DFT results

| formula | symmetry | method | remark | result |
|---|---|---|---|---|
| HfNb2Sb | Cmcm, No. 63 | r²SCAN | - | unit cell volume (16 atoms) 320.8 Å³ |
| ordered LiTa0.5Nb0.5O3 | C2, No. 5 | MACE-MPA-0 (machine-learned potential) | - | volume of the conventional unit cell 252.8 Å³; number of atoms in the cell 20; volume per atom 12.64 Å³ |
| MgCd2HgS4 | Cm, No. 8 | GGA-PBEsol | - | unit cell volume 389.9 Å³; number of formula units Z 2; volume per atom 24.37 Å³ |
| MnZnTe2 | R3m, No. 160 | GGA-PBEsol | not the ground state | cell volume V (hexagonal axes, Z = 3) 350.2 Å³; volume per atom 29.19 Å³ |
| Ti2NbAl2 | Pmn2_1, No. 31 | GGA-PBEsol | - | cell volume V (20 atoms) 322.8 Å³; volume per atom 16.14 Å³ |
| Ti2AuC | P6_3/mmc, No. 194 | HSE | - | unit cell volume (8 atoms) 109.6 Å³; volume per atom 13.71 Å³ |
| Zn2TiO4 | I2_12_12_1, No. 24 | r²SCAN | - | cell volume V 302.1 Å³; number of formula units Z 4; volume per atom 10.79 Å³ |
| K3NaAu2Sb2 | Pm | SevenNet-0 (machine-learned potential) | - | unit cell volume (8 atoms) 262.5 Å³ |